Compound  Space group  Method  Remark  Elastic constant C11 [GPa]  Elastic constant C12 [GPa]  Elastic constant C13 [GPa]  Elastic constant C33 [GPa]  Elastic constant C44 [GPa]  Elastic constant C66 [GPa]
silicon hexaboride (SiB6)  Pm-3m, cubic  HSE  from a calculation that gave no moduli  437  21.0  21.0  437  -11.3  -11.3